Calculated properties

According to r2SCAN, orthorhombic LiScSi2 in Cmcm has a unit cell volume (Z = 4) of 280.6 Å³ and a volume per atom of 17.54 Å³.